{"compound": "YSF", "space_group": "Pnma, no. 62", "method": "r2SCAN", "heat capacity at 50 K and constant volume [J/(mol K)]": 14.1, "heat capacity at 100 K and constant volume [J/(mol K)]": 36.9, "heat capacity at 200 K and constant volume [J/(mol K)]": 59.1, "heat capacity at 298 K and constant volume [J/(mol K)]": 66.9, "heat capacity at 600 K and constant volume [J/(mol K)]": 72.6, "heat capacity at 1000 K and constant volume [J/(mol K)]": 74.1}